DFT results

1. AgSn4Te4I (space group I4/m): r2SCAN+rVV10 magnetic moment per atom 0.00 μ_B/atom
2. orthorhombic mercury palladium telluride (HgPd4Te3) (space group Imm2, No. 44): r2SCAN magnetic moment per atom 0.00 μ_B/atom
3. Ba3Lu4O9 (space group R32): HSE06 magnetic moment per atom 0.00 μ_B/atom
4. orthorhombic TlCl (thallium chloride) (space group Cmcm, No. 63): r2SCAN+rVV10 magnetic moment per atom 0.00 μ_B/atom
5. LiRh3 (space group Imm2): r2SCAN magnetic moment per atom 0.00 μ_B/atom
6. triclinic scandium aluminum oxide (ScAl3O6) (space group P1, No. 1): PBEsol magnetic moment per atom 0.00 μ_B/atom
7. orthorhombic intermetallic NbW (space group Cmme, No. 67): r2SCAN magnetic moment per atom 0.00 μ_B/atom
8. tetragonal terbium ruthenium phosphide (TbRu2P2) (space group I4/mmm, No. 139): r2SCAN (remark: 4f moments left out) magnetic moment per atom 0.00 μ_B/atom
9. rhombohedral CaHfO3 (calcium hafnate) (space group R-3, No. 148): PBE magnetic moment per atom 0.00 μ_B/atom
10. tetragonal CdGa2SiAs4 (space group I-42m, No. 121): r2SCAN+rVV10 magnetic moment per atom 0.00 μ_B/atom
11. tetragonal yttrium molybdenum oxide (YMoO4) (space group I41/a, No. 88): r2SCANh magnetic moment per atom 0.00 μ_B/atom
12. trigonal cadmium manganese telluride (CdMn3Te4) (space group P-3m1, No. 164), (10-10) surface, 7.3 Å thick film: RPBE (remark: not the ground state) magnetic moment per atom 1.60 μ_B/atom
13. Ca2Ag2Sn2Te5 (space group P3m1): r2SCAN magnetic moment per atom 0.00 μ_B/atom
14. tetragonal intermetallic Ru3Mo (space group P4/mmm, No. 123), at the lattice parameters of W3Mo: r2SCAN magnetic moment per atom 0.84 μ_B/atom
15. rhombohedral platinum indium sulfide (Pt3In2S2) (space group R-3m, No. 166): r2SCAN magnetic moment per atom 0.00 μ_B/atom
16. triclinic lithium zinc tungsten oxide (Li2Zn2W3O12) (space group P1, No. 1): r2SCAN magnetic moment per atom 0.00 μ_B/atom